We ran PBEsol+DMFT on Pt2 Ru1 in I4/mmm, no. 139 and found that its max. long-lived d moment (PM state) is 0.295 μB, its largest unscreened (instantaneous) d-shell local moment is 1.615 μB and its ratio of the quasiparticle effective mass to the band mass is 1.167. We ran PBEsol+DMFT on Al6 Co3 Ni1 in Amm2, no. 38 (at the lattice parameters of Ru3NiAl6) and found that its max. long-lived d moment (PM state) is 0.384 μB, its largest unscreened (instantaneous) d-shell local moment is 1.376 μB and its ratio of the quasiparticle effective mass to the band mass is 1.612. We ran PBEsol+DMFT on Ag3 Ni3 O4 in R-3m, no. 166 and found that its max. long-lived d moment (PM state) is 1.583 μB and its largest unscreened (instantaneous) d-shell local moment is 1.711 μB. We ran PBEsol+DMFT on Au1 I1 Ni2 O6 in R3, no. 146 and found that its max. long-lived d moment (PM state) is 1.802 μB and its largest unscreened (instantaneous) d-shell local moment is 1.861 μB.